| Crystal | Symmetry | Theory | Remark | Result |
|---|---|---|---|---|
| Al$_{2}$Ga$_{3}$In$_{2}$As$_{7}$ | R3m | DFT (r2SCAN) | - | volume of the conventional unit cell (hexagonal axes) 1024 Å³; number of atoms in the cell 42 |
| SrCa3Ir2Ag2N2 | Cmmm | DFT (r2SCAN) | - | volume of the conventional unit cell 400.0 Å³; number of atoms in the cell 20; volume per atom 20.00 Å³ |
| Ca3P2 | P-3m1 | DFT (r2SCAN) | - | volume of the conventional unit cell (Z = 1) 132.6 Å³ |
| Cs3YTh2Te6 | C2/m | r2SCAN+rVV10 | - | volume of the conventional unit cell (Z = 2) 944.9 Å³ |
| Zr2VWCo2Si4 | C222 | hybrid DFT (HSE06) | doubtful | volume of the conventional unit cell (Z = 2) 303.1 Å³; volume per atom 15.16 Å³ |
| AlSc$_{3}$Y$_{2}$N$_{6}$ | Cm | DFT (PBE) | - | volume of the conventional unit cell (24 atoms) 292.8 Å³; volume per atom 12.20 Å³ |
| CrMg$_{5}$Se$_{6}$ | C2/m | DFT (r2SCAN) | - | volume of the conventional unit cell (24 atoms) 487.9 Å³ |
| PbAg$_{8}$ | I4/mmm | r2SCAN+SOC | - | volume of the conventional unit cell (18 atoms) 331.3 Å³; volume per atom 18.41 Å³ |
| InPt$_{2}$SrGe | P2$_{1}$/m | DFT (r2SCAN) | - | volume of the conventional unit cell (10 atoms) 213.5 Å³ |
| CuLiAgS$_{2}$ | I$\bar{4}$m2 | PET-OMat-S (machine-learned potential) | - | volume of the conventional unit cell (10 atoms) 165.6 Å³; volume per atom 16.56 Å³ |
| Al4Bi3As | P-43m | r2SCAN+rVV10 | - | volume of the conventional unit cell (8 atoms) 234.4 Å³ |
| Cs2S3 | Cmc21 | hybrid DFT (HSE06) | - | volume of the conventional unit cell 723.6 Å³; number of atoms in the cell 20 |